Task: estimate the PET-OMat-S (machine-learned potential) result for ZB GaAs.
Answer: cell volume V 190.6 Å³, number of formula units Z 4 and volume per atom 23.83 Å³

Task: estimate the PBE result for manganese iridium phosphide (MnIrP) (Pnma, orthorhombic).
Answer: conventional cell volume 161.9 Å³ and number of atoms in the cell 12

Task: estimate the PET-MAD-S 1.6 (machine-learned potential) result for Cd2Sn2SSe3 (R3m, rhombohedral).
Answer: unit cell volume (hexagonal axes) 585.3 Å³ and number of formula units Z 3

Task: estimate the r2SCAN+rVV10+SOC result for Li2Ta2SeS3 (P3m1).
Answer: unit-cell volume 128.3 Å³ and number of atoms in the cell 8

Q: What does rVV10 give for Al4Te2SeS (R3m)?
A: The cell volume (hexagonal axes) is 667.3 Å³ and the number of formula units Z is 3.

Q: What does PBEsol give for Cs2ScI5 (P4/mmm)?
A: The volume of the unit cell (Z = 1) is 381.8 Å³ and the volume per atom is 47.73 Å³.

Q: What does r2SCAN give for Pa (I4/mmm, tetragonal)?
A: The volume of the conventional unit cell is 48.96 Å³, the number of atoms in the cell is 2 and the volume per atom is 24.48 Å³.

Task: estimate the PBE+U result for Gd2LaAu4Al4 intermetallic (Immm, orthorhombic).
Answer: volume of the unit cell (Z = 2) 487.3 Å³ and volume per atom 22.15 Å³